| Formula | Space group | Case | Functional | Remark | E_form [eV per atom] | observed |
|---|---|---|---|---|---|---|
| GaFe8 | I4/mmm | - | GGA-PBEsol | - | -0.04 | - |
| NbTaAl2O8 | Immm | - | r²SCAN | - | -3.09 | - |
| Al2RhLa6 | P-62m | - | r²SCAN | - | -0.37 | - |
| Sn2IrRhBa | I-4m2 | - | SG4 | - | -0.52 | - |
| PtRhRu2La6 | R3 | - | r²SCAN | - | -0.55 | - |
| TbVO4 | I41/amd | - | r²SCAN | - | -3.32 | - |
| PtHoAs | P6_3/mmc | - | r²SCAN | - | -1.38 | - |
| ReSTe | P-1 | - | LDA | doubtful: it includes the strain energy of another functional's geometry | -0.42 | - |
| InGaAsBi | P-4m2 | - | LAK | doubtful: it includes the strain energy of another functional's geometry | -0.19 | - |
| CoMoTiZr | P4mm | - | PET-OMat-S (machine-learned potential) | - | -0.17 | - |
| In2O6BrCl | R3m | - | GGA-PBEsol | - | -0.23 | - |
| PdCu3Sc4 | Cmmm | - | r²SCAN | - | -0.45 | - |
| NiPt2Hf3Si3 | Imm2 | - | vdW-DF-cx | doubtful: it includes the strain energy of another functional's geometry | -0.92 | - |
| InS | Pnnm | - | r²SCAN | - | -0.70 | formation enthalpy = -138 kJ/mol |
| Fe2MnV | F-43m | - | r²SCAN | - | -0.07 | - |
| Zr3Bi | P63/mmc | no spin | r²SCAN | - | -0.23 | - |